First-principles data

cubic Sr2YSbO6 in Fm-3m
functional: r2SCAN meta-GGA
Pugh ratio (K/G): 2.01
vl: 6.62 km/s
transverse sound velocity: 3.62 km/s
average sound speed v_avg: 4.04 km/s
θD: 495 K
minimum lattice thermal conductivity: 1.3 W/mK

tetragonal HfPt5As in P4/mmm
functional: r2SCAN meta-GGA
remark: metallic, and in good metals electrons carry most of the heat
Pugh ratio (K/G): 3.77
vl: 3.97 km/s
transverse sound velocity: 1.76 km/s
average sound speed v_avg: 1.98 km/s
θD: 232 K
minimum lattice thermal conductivity: 0.64 W/mK

monoclinic ZnBeS2 in Cm
functional: r2SCAN meta-GGA
Pugh ratio (K/G): 1.82
vl: 6.64 km/s
transverse sound velocity: 3.74 km/s
average sound speed v_avg: 4.16 km/s
θD: 482 K
minimum lattice thermal conductivity: 1.2 W/mK

SnS2 in R-3m
functional: r2SCAN+rVV10
Pugh ratio (K/G): 1.55
vl: 3.89 km/s
transverse sound velocity: 2.29 km/s
average sound speed v_avg: 2.54 km/s
θD: 265 K
minimum lattice thermal conductivity: 0.58 W/mK

orthorhombic PdSeS in P212121
functional: r2SCAN+rVV10
Pugh ratio (K/G): 2.03
vl: 3.73 km/s
transverse sound velocity: 2.03 km/s
average sound speed v_avg: 2.27 km/s
θD: 247 K
minimum lattice thermal conductivity: 0.58 W/mK

La2PdGa2 in C2/m
functional: r2SCAN meta-GGA
remark: metallic, and in good metals electrons carry most of the heat
Pugh ratio (K/G): 2.60
vl: 3.76 km/s
transverse sound velocity: 1.90 km/s
average sound speed v_avg: 2.13 km/s
θD: 221 K
minimum lattice thermal conductivity: 0.51 W/mK

Mg3In4Al in I4/mmm
functional: r2SCAN meta-GGA
remark: metallic, and in good metals electrons carry most of the heat
Pugh ratio (K/G): 3.25
vl: 3.63 km/s
transverse sound velocity: 1.70 km/s
average sound speed v_avg: 1.91 km/s
θD: 202 K
minimum lattice thermal conductivity: 0.49 W/mK

cubic LiBC4N4 in P-43m
functional: r2SCAN meta-GGA
Pugh ratio (K/G): 5.36
vl: 5.53 km/s
transverse sound velocity: 2.14 km/s
average sound speed v_avg: 2.43 km/s
θD: 283 K
minimum lattice thermal conductivity: 0.84 W/mK

V2FeCoIr2Al2 in P-4m2
functional: r2SCAN meta-GGA
remark: metallic, and in good metals electrons carry most of the heat
Pugh ratio (K/G): 2.12
vl: 5.75 km/s
transverse sound velocity: 3.10 km/s
average sound speed v_avg: 3.46 km/s
θD: 438 K
minimum lattice thermal conductivity: 1.2 W/mK

cubic K6Na15Tl18H in Pm-3
functional: r2SCAN meta-GGA
Pugh ratio (K/G): 1.40
vl: 2.45 km/s
transverse sound velocity: 1.49 km/s
average sound speed v_avg: 1.64 km/s
θD: 157 K
minimum lattice thermal conductivity: 0.31 W/mK

CsGeTaS5 in P-1
functional: r2SCAN+rVV10
Pugh ratio (K/G): 1.68
vl: 3.08 km/s
transverse sound velocity: 1.77 km/s
average sound speed v_avg: 1.97 km/s
θD: 198 K
minimum lattice thermal conductivity: 0.42 W/mK

trigonal LaZn2P2 in P-3m1
functional: r2SCAN meta-GGA
remark: metallic, and in good metals electrons carry most of the heat
Pugh ratio (K/G): 2.12
vl: 4.97 km/s
transverse sound velocity: 2.67 km/s
average sound speed v_avg: 2.99 km/s
θD: 327 K
minimum lattice thermal conductivity: 0.78 W/mK

orthorhombic Sc3OsC4 in Immm
functional: r2SCAN meta-GGA
remark: metallic, and in good metals electrons carry most of the heat
Pugh ratio (K/G): 1.60
vl: 7.45 km/s
transverse sound velocity: 4.36 km/s
average sound speed v_avg: 4.83 km/s
θD: 637 K
minimum lattice thermal conductivity: 1.8 W/mK

monoclinic Ca2MgSn3Te6 in C2/m
functional: r2SCAN+rVV10
Pugh ratio (K/G): 1.72
vl: 3.78 km/s
transverse sound velocity: 2.16 km/s
average sound speed v_avg: 2.40 km/s
θD: 227 K
minimum lattice thermal conductivity: 0.45 W/mK

CaGeO3 wollastonite
functional: r2SCAN meta-GGA
Pugh ratio (K/G): 2.14
vl: 6.22 km/s
transverse sound velocity: 3.34 km/s
average sound speed v_avg: 3.73 km/s
θD: 455 K
minimum lattice thermal conductivity: 1.2 W/mK
observed: longitudinal speed of sound = 6.01 km/s (wollastonite), transverse speed of sound = 3.31 km/s (wollastonite)

orthorhombic SrAu4Si2 in Cmmm
functional: r2SCAN meta-GGA
remark: metallic, and in good metals electrons carry most of the heat
Pugh ratio (K/G): 3.09
vl: 3.47 km/s
transverse sound velocity: 1.65 km/s
average sound speed v_avg: 1.86 km/s
θD: 206 K
minimum lattice thermal conductivity: 0.52 W/mK